r²SCAN predicts that Tm3Sb (P42/n) (remark: 4f moments left out; the magnetic order is undecided) has a total spin moment of 0.7 μB/formula unit.

optB86b-vdW predicts that SeTe (P3_121, trigonal) has a total spin moment of 0.00 μB/formula unit.

PBEsol gives Heusler MnNi2Sb (Fm-3m, cubic) a total spin moment of 3.92 μB/formula unit.

r²SCAN gives BiLa6Si2 (Immm, orthorhombic) a total spin moment of 2.56 μB/formula unit.

r2SCAN+U predicts that AsBa6Mo5O24 (P-1, triclinic) (remark: the magnetic order is undecided) has a total spin moment of 1.00 μB/formula unit.

optPBE-vdW predicts that Co4Pt3Mn2 (C2/m) (remark: another spin order may be lower) has a total spin moment of 13.11 μB/formula unit.

r²SCAN predicts that Fe2Mn3Pt2Ni (Pmm2) (remark: another spin order may be lower) has a total spin moment of 18.73 μB/formula unit.

r2SCAN+U predicts that F5FeMn2O (Pmn2_1, orthorhombic) has a total spin moment of 0.00 μB/formula unit.

HSE06+D3 gives the hafnium sulfide HfS2 (P6_3/mmc, hexagonal) a total spin moment of 0.00 μB/formula unit.

r²SCAN gives the barium strontium vanadium oxide Ba3SrV4O12 (Pmmm, orthorhombic) (remark: another spin order may be lower) a total spin moment of 1.76 μB/formula unit.

PBEsol predicts that the Ti-Co-Ag compound Ti5Co4Ag (P4/mmm, tetragonal) (remark: doubtful) has a total spin moment of 2.62 μB/formula unit.

r²SCAN gives SrZr2N2S2 (Immm) a total spin moment of 0.00 μB/formula unit.

r2SCAN+rVV10 predicts that CaGeO3 wollastonite has a total spin moment of 0.00 μB/formula unit.

r²SCAN gives Rb2Te (P63/mmc) a total spin moment of 0.00 μB/formula unit.

r²SCAN gives the niobium silicide Nb3Si (I-4, tetragonal) a total spin moment of 0.00 μB/formula unit.

r²SCAN gives MgZn2O3 (P61) a total spin moment of 0.00 μB/formula unit.

HSEsol gives Ag3Ga4InMg8Se16 (P-4m2, tetragonal) a total spin moment of 0.00 μB/formula unit.

r²SCAN gives the barium copper selenide BaCu3Se3 (Cmcm, orthorhombic) a total spin moment of 0.00 μB/formula unit.

r2SCAN+rVV10 gives Br2Ca2CuO2 (I4/mmm, tetragonal) a total spin moment of 0.00 μB/formula unit.

r²SCAN predicts that the ruthenium boride RuB (I4_1md, tetragonal) has a total spin moment of 0.00 μB/formula unit.

HSE06 gives PbMg4Zn14Sn3Te2O32 (C2) a total spin moment of 0.00 μB/formula unit.

r²SCAN gives the zinc indium sulfide ZnIn3S4 (R-3m, rhombohedral) a total spin moment of 0.00 μB/formula unit.

HSE06+D3 predicts that CuFeS2 (I-42d) (remark: D3 may have made this false; in its own antiferromagnetic order) has a total spin moment of 0.00 μB/formula unit.

PBEsol predicts that the Pt-Co-Ni compound Pt2Co3Ni3 (C2/m, monoclinic) (remark: doubtful; another spin order may be lower) has a total spin moment of 7.88 μB/formula unit.

r²SCAN gives HfTi2VO8 (Immm) (remark: another spin order may be lower) a total spin moment of 1.00 μB/formula unit.

PBE gives the Lu-Mn-Al compound LuMn4Al8 (I4/mmm, tetragonal) a total spin moment of 0.00 μB/formula unit.

r²SCAN gives the Hf-Ga compound Hf2Ga3 (Fdd2, orthorhombic) a total spin moment of 0.00 μB/formula unit.

r²SCAN gives AlLiS4Tl2Zn (C222, orthorhombic) a total spin moment of 0.00 μB/formula unit.

PW91 gives the zirconium titanium cobalt silicide ZrTiCoSi2 (I-4m2, tetragonal) (remark: another spin order may be lower) a total spin moment of 1.20 μB/formula unit.

HSE06 gives CrGeO4 (I41md) a total spin moment of 2.00 μB/formula unit.

r2SCAN+D4 predicts that the tungsten molybdenum telluride WMoTe4 (P-3m1, trigonal) has a total spin moment of 0.00 μB/formula unit.

r²SCAN predicts that RhPtBe4 (F222) has a total spin moment of 0.00 μB/formula unit.